Computed values

Task: estimate the rigid-ion Morse (force field) result for orthorhombic-I ZrO₂.
Answer: unit-cell volume (Z = 8) 272.8 Å³

Task: estimate the PET-OMat-S (machine-learned potential) result for Nb6C5N in P-31m.
Answer: unit-cell volume (Z = 1) 135.6 Å³

Q: What does DFT-r2SCAN give for Sn₂Si₄C₅Ge in Pmm2, #25?
A: The unit-cell volume (12 atoms) is 162.4 Å³ and the volume per atom is 13.53 Å³.

Q: What does DFT-HSE06 give for Nb₃Co₈Zn in P3m1, #156 (remark: doubtful)?
A: The unit-cell volume (12 atoms) is 159.5 Å³.